Computed values

We ran r2SCAN on PbIr2O6 (P-31m) and found that its ε_2 at 3 eV excluding the intraband (Drude) term is 2.0 and its ε_2 at 5 eV excluding the intraband (Drude) term is 2.8.

We ran r2SCAN on Y3RuCu (Pmmn) and found that its ε_2 at 0.5 eV excluding the intraband (Drude) term is 60, its ε_2 at 0.75 eV excluding the intraband (Drude) term is 51, its ε_2 at 1 eV excluding the intraband (Drude) term is 37, its ε_2 at 1.25 eV excluding the intraband (Drude) term is 26, its ε_2 at 1.5 eV excluding the intraband (Drude) term is 24 and its ε_2 at 2 eV excluding the intraband (Drude) term is 19.

When Ti10CSb6 (P-31m) is calculated with r2SCAN, the ε_2 at 3 eV excluding the intraband (Drude) term is 13 and the ε_2 at 5 eV excluding the intraband (Drude) term is 12.

We ran r2SCAN on TaFeRu2 (P4/mmm) and found that its ε_2 at 3 eV excluding the intraband (Drude) term is 27 and its ε_2 at 5 eV excluding the intraband (Drude) term is 15.

When PaHg (P-6m2) is calculated with r2SCAN, the ε_2 at 0.5 eV excluding the intraband (Drude) term is 136, the ε_2 at 0.75 eV excluding the intraband (Drude) term is 76, the ε_2 at 1 eV excluding the intraband (Drude) term is 60, the ε_2 at 1.25 eV excluding the intraband (Drude) term is 35, the ε_2 at 1.5 eV excluding the intraband (Drude) term is 31 and the ε_2 at 2 eV excluding the intraband (Drude) term is 21.

When Cu8Sb (I4/mmm) is calculated with r2SCAN, the ε_2 at 3 eV excluding the intraband (Drude) term is 8.9 and the ε_2 at 5 eV excluding the intraband (Drude) term is 6.7.

We ran r2SCAN on Ti6NbZn (P4/mmm) and found that its ε_2 at 3 eV excluding the intraband (Drude) term is 16 and its ε_2 at 5 eV excluding the intraband (Drude) term is 6.7.

When VMnSb (F-43m) is calculated with r2SCAN, the ε_2 at 3 eV excluding the intraband (Drude) term is 18 and the ε_2 at 5 eV excluding the intraband (Drude) term is 10.

When YZrZn17 (R3m) is calculated with r2SCAN, the ε_2 at 3 eV excluding the intraband (Drude) term is 28 and the ε_2 at 5 eV excluding the intraband (Drude) term is 5.9.

We ran r2SCAN on Sr2LaAu3 (Cmmm) and found that its ε_2 at 3 eV excluding the intraband (Drude) term is 3.8 and its ε_2 at 5 eV excluding the intraband (Drude) term is 5.9.

When BaRhIrGa2 (P4/nmm) is calculated with r2SCAN, the ε_2 at 0.5 eV excluding the intraband (Drude) term is 51, the ε_2 at 0.75 eV excluding the intraband (Drude) term is 28, the ε_2 at 1 eV excluding the intraband (Drude) term is 30, the ε_2 at 1.25 eV excluding the intraband (Drude) term is 28, the ε_2 at 1.5 eV excluding the intraband (Drude) term is 29 and the ε_2 at 2 eV excluding the intraband (Drude) term is 20.

When CaNiCuZn (R3m) is calculated with r2SCAN, the ε_2 at 3 eV excluding the intraband (Drude) term is 6.0 and the ε_2 at 5 eV excluding the intraband (Drude) term is 3.3.